[r2SCAN with HSE06 band edges] dysprosium niobate (I41/a, no. 88), V_Dy center (remark: further charges may be stable): emission width at 300 K (electron capture at charge -2) = 0.79 eV
[r2SCAN+rVV10 with HSE06 band edges] silver gallium telluride (I-42d, no. 122), V_Te center: emission width at 300 K (hole capture at charge -1) = 0.20 eV
[r2SCAN+rVV10 with HSE06 band edges] Ga2TeS2 (Cc, no. 9), V_S center, 4a (0.19, 0.09, 0.61): emission width at 300 K (hole capture at charge -1) = 0.38 eV
[r2SCAN with HSE06 band edges] PbAs2O6 (P-31m, no. 162), N_O center: emission width at 300 K (electron capture at charge 0) = 0.69 eV
[r2SCAN+rVV10 with HSE06 band edges] AgMg2AlTe4 (I-42m, no. 121), V_Te center: emission width at 300 K (hole capture at charge -1) = 0.33 eV
[r2SCAN with HSE06 band edges] DyMoO4Cl (C2/m, no. 12), V_Cl center (remark: further charges may be stable): emission width at 300 K (hole capture at charge 0) = 0.74 eV
[r2SCAN with HSE06 band edges] Sc2WO6 (P42/mnm, no. 136), Mg_Sc center (remark: further charges may be stable): emission width at 300 K (electron capture at charge 0) = 0.71 eV
[r2SCAN+rVV10 with HSE06 band edges] InAlTe3 (Cc, no. 9), V_Al center: emission width at 300 K (hole capture at charge -2) = 0.39 eV
[r2SCAN with HSE06 band edges] Na2PtSe2 (Cmc21, no. 36), Br_Se center, 4a (0, 0.22, 0.5): emission width at 300 K (hole capture at charge 0) = 0.40 eV
[r2SCAN with HSE06 band edges] aluminum selenide (Cc, no. 9), N_Se center, 4a (0.36, 0.41, 0.12) (remark: further charges may be stable): emission width at 300 K (electron capture at charge 0) = 0.41 eV
[r2SCAN with HSE06 band edges] alpha-BaZn2As2 (Pnma), Fe on Zn's site, site 4c at 0.1 0.25 0.05 (remark: further charges may be stable): emission width at 300 K (hole capture at charge -1) = 0.22 eV
[r2SCAN with HSE06 band edges] TiAs2O7 (C2/c), Ho on Ti's site (remark: further charges may be stable): emission width at 300 K (electron capture at charge 0) = 0.75 eV
[r2SCAN with HSE06 band edges] MgZn2S3 (Imm2), Mg vacancy: emission width at 300 K (electron capture at charge -1) = 0.40 eV
[r2SCAN with HSE06 band edges] elpasolite Cs2NaScF6 (Fm-3m, no. 225), F_i center: emission width at 300 K (electron capture at charge 0) = 0.87 eV
[r2SCAN with HSE06 band edges] dibarium trisilicate (P21/c, no. 14), N_O center, on the 4e position, fractional coordinates 0.5, 0.65, 0.71: emission width at 300 K (electron capture at charge 0) = 0.84 eV
[r2SCAN with HSE06 band edges] palmierite (potassium lead sulfate), vanadium atom occupying a lead lattice site (remark: further charges may be stable): emission width at 300 K (electron capture at charge +1) = 0.87 eV
[r2SCAN+rVV10 with HSE06 band edges] indium(III) telluride (I41md, no. 109), V_Te center, 8b site (0, 0.24, 0.23): emission width at 300 K (hole capture at charge -1) = 0.40 eV
[r2SCAN with HSE06 band edges] BeGeN2 (Pna21), Be vacancy (remark: further charges may be stable): emission width at 300 K (electron capture at charge -1) = 0.55 eV
[r2SCAN with HSE06 band edges] IrSbS (Pbca, no. 61), V_Ir center: emission width at 300 K (electron capture at charge 0) = 0.22 eV
[r2SCAN with HSE06 band edges] Zr2ON2 (P1, no. 1), V_N center, 1a (0.49, 0.8, 0.52) (remark: further charges may be stable): emission width at 300 K (hole capture at charge +2) = 0.50 eV
[r2SCAN+rVV10 with HSE06 band edges] alpha-BeI2 (Ibam), Al on Be's site: emission width at 300 K (hole capture at charge 0) = 0.56 eV
[r2SCAN with HSE06 band edges] GaAl3As4 (P-43m, no. 215), As_i center (remark: further charges may be stable): emission width at 300 K (hole capture at charge -1) = 0.24 eV
[r2SCAN with HSE06 band edges] CaAs2O6 (P-31m, no. 162), Si_As center (remark: further charges may be stable): emission width at 300 K (electron capture at charge 0) = 0.75 eV
[r2SCAN with HSE06 band edges] silver bismuth sulfide (R-3m, no. 166), V_S center (remark: further charges may be stable): emission width at 300 K (hole capture at charge +1) = 0.30 eV